DFT results

Within WC, orthorhombic ordered RbTa₀.₅Nb₀.₅O₃ (Imm2) (under +3.38% shear between [010] and [100]) is found to have an electron effective mass of 0.56 mₑ.
Within DFT-r2SCAN, the (001) surface of Sc6C2NS3 (C2/m) (ending in half a plane of S over 3 Sc) is found to have an average surface stress (f_xx + f_yy)/2 (positive in tension) of 0.6 N/m.
Within DFT-r2SCAN, neutral Zn(Ga) in tetragonal VZn₂Ga (P4/mmm) (32-atom simulation cell) is found to have an average displacement of first-nearest-neighbor atoms away from the defect site of -0.012 angstrom and a largest atomic shift in the host crystal of 0.034 angstrom.
rhombohedral Sc₈AsSe₄S₃ (R3̄m) was studied in DFT-r2SCAN, where its closest Sc–S contact distance equals 2.59 angstrom, its closest Sc–As contact distance equals 2.63 angstrom and its closest Sc–Se contact distance equals 2.75 angstrom.
Within DFT-r2SCAN, tetragonal SrRhAlSi₂ (I4̄m2) (remark: metallic, and in good metals electrons carry most of the heat) is found to have a K/μ of 1.62, a v_l of 6.06 km/s, a shear wave velocity of 3.53 km/s, a mean acoustic wave velocity of 3.92 km/s, a Θ_D of 444 K and a κ_L,min of 1.1 W/m-K.
hexagonal YPtAs (P6₃mc) was studied in MACE-MPA-0 (machine-learned potential), where its lowest optical phonon frequency at Γ (imaginary shown as negative) equals 61.57 cm^-1.
Within DFT-r2SCAN, Cu5AuZn2 (Pbam) is found to have a V_zz at the Zn nucleus of 0.88 ×10²¹ V/m², a quadrupole asymmetry parameter for zinc of 0.61, an absolute value of eQV_zz/h at the zinc nucleus of 2.61 MHz and a highest Zn NQR frequency of 0.736 MHz.
monoclinic Ca₂GaSbO₆ (P2₁/c) was studied in DFT-r2SCAN, where its E_form equals -2.49 eV per atom.
orthorhombic Sr₃CaAs₂N (Immm) was studied in r2SCAN+rVV10, where its E_form equals -1.21 eV per atom.
Within DFT-r2SCAN, tetragonal ordered Ta₁.₈Nb₀.₂O₅ (I4̄) is found to have a Ta c-axis RMS displacement at 298 K of 0.059 angstrom, a Nb c-axis RMS displacement at 298 K of 0.097 angstrom, a √⟨u_⊥c²⟩ of Nb at 298 K of 0.063 angstrom, an O c-axis RMS displacement at 298 K of 0.096 angstrom and a √⟨u_⊥c²⟩ of O at 298 K of 0.090 angstrom.
Within optB88-vdW, rhombohedral Pt₅Pd₃ (R3̄m) is found to have an E_form of -0.03 eV per atom.
Within HSE06 + spin-orbit coupling, electrons in In2AlAs3 (I-4m2) is found to have a thermoelectric power at 600 K and a carrier density of 1e+18 cm⁻³ of -252 uV/K and a thermoelectric power at 600 K and a carrier density of 1e+19 cm⁻³ of -98 uV/K.
In experiments on Pt3Si (phase not stated), the formation enthalpy is -211 kJ/mol (298 K). monoclinic Pt₃Si was studied in DFT-r2SCAN, where its E_form equals -0.53 eV per atom.
PrCdSbO (P4/nmm) was studied in DFT-r2SCAN (remark: 4f levels left out), where its calculated E_g equals 0.93 eV.
Within DFT-r2SCAN, tetragonal CaCuMg₃₀O₃₂ (P4/mmm) is found to have a Ca phonon band center of 314 cm^-1, a Cu phonon band center of 208 cm^-1, a Mg phonon band center of 346 cm^-1 and an O phonon band center of 442 cm^-1.
La3AgC (C2/m) was studied in DFT-r2SCAN, where its d ln μ/d ln V of the magnetic moment μ equals 2.51 and its hydrostatic bulk modulus equals 39.6 GPa.
monoclinic Zr₂Rh₂In₃ (C2/m) was studied in DFT-r2SCAN, where its bulk modulus B_0 equals 110 GPa.
trigonal LiGe₁₀MoTe₈Se₄ (P3m1) was studied in r2SCAN+rVV10, where its V/N equals 25.3 Å^3/atom.
rhombohedral Y₄Zn₃In (R3̄m) was studied in r2SCAN+SOC, where its density of states within about 0.4 eV of the Fermi energy equals 0.695 states/eV per atom.
The 99Ru Mössbauer spectrum of tetragonal Hf₃Ni₂Ru (P4/mmm) was studied in DFT-r2SCAN, where its isomeric shift of ruthenium referred to Ru metal equals -0.02 mm/s, its ruthenium nuclear quadrupole coupling e²Qq equals 0.10 mm/s, its V_zz at the Ru nucleus equals 1.34 ×10²¹ V/m² and its quadrupole asymmetry parameter for ruthenium equals 0.00.
The (11-20) surface of MgPbS2 (R-3m) (7.8 Å film) was studied in PET-OMat-S (machine-learned potential), where its specific surface energy equals 0.33 J/m².
orthorhombic NdGaO₃ (neodymium gallate) (Pnma) was studied in DFT-r2SCAN, where its Nd 5d PDOS per atom integrated over occupied states equals 1.2, its centroid of the occupied Nd 5d PDOS (E_VBM = 0) equals -2.22 eV, its Ga 4s PDOS per atom integrated over occupied states equals 0.5, its centroid of the occupied Ga 4s PDOS (E_VBM = 0) equals -5.75 eV, its Ga 4p PDOS per atom integrated over occupied states equals 0.7 and its centroid of the occupied Ga 4p PDOS (E_VBM = 0) equals -3.34 eV.
rhombohedral NbAsS₅ (R3m) was studied in r2SCAN+rVV10, where its E_form equals -0.35 eV per atom.
Within r2SCAN shifted to the HSE06 gap, orthorhombic CrCoSi (Pnma) is found to have a calculated optical absorption onset relative to E_g of 0.35 eV, an absorption threshold for vertical transitions at α = 10 μm⁻¹ of 1.38 eV, an absorption coefficient at 589 nm from direct transitions of 71 per μm and an ideal solar cell efficiency for a 0.5 μm thick absorber with direct absorption only of 13.7 %.